Formula  Space group  Functional  Remark  Result
Sr4Fe3O10  No. 2  r²SCAN+U  -  unit-cell volume (34 atoms) 473.6 Å³
FePt2Co6  No. 12  r2SCAN  -  unit cell volume 218.1 Å³; number of formula units Z 2
In2SbTe  No. 141  r²SCAN+rVV10  -  cell volume V (Z = 4) 456.0 Å³
CdZnS2  No. 156  PET-MAD-S 1.6+D3(BJ) (machine-learned potential)  -  cell volume 88.06 Å³; number of formula units Z 1
Ga3Al2As2Sb3  No. 44  PET-MAD-S 1.6+D3(BJ) (machine-learned potential)  -  unit cell volume 521.8 Å³; number of formula units Z 2
HfZr2TaN4  P3m1  PET-OMAD-S (machine-learned potential)  -  conventional cell volume 180.4 Å³; number of atoms in the cell 16
K5AuP2  No. 166  PBEsol  -  cell volume V (hexagonal axes) 705.7 Å³; number of formula units Z 3
ScCo2  Fd-3m  r2SCAN  doubtful  unit cell volume (Z = 8) 327.3 Å³; volume per atom 13.64 Å³
Ir2Co3NiAl2  No. 47  PBEsol  -  volume of the unit cell (8 atoms) 96.50 Å³
Ba2AsBr  No. 166  r2SCAN  -  volume of the conventional unit cell (hexagonal axes, Z = 3) 467.1 Å³
breithauptite (NiSb)  P63/mmc  PBE  -  unit cell volume 70.56 Å³; number of atoms in the cell 4
Ti2MoRu4Ag  P4/mmm  PBEsol  -  unit cell volume 116.0 Å³; number of formula units Z 1
Ta2Nb2CN3  No. 38  PBEsol  -  unit cell volume 172.5 Å³; number of formula units Z 2
SrGe2  No. 191  LDA  -  unit-cell volume (3 atoms) 72.03 Å³
Ba6Sr20MgO26  Cm  r2SCAN  -  cell volume V (106 atoms) 1956 Å³
Zn2SnS4  No. 82  r²SCAN+rVV10  -  unit-cell volume (Z = 2) 306.9 Å³; volume per atom 21.92 Å³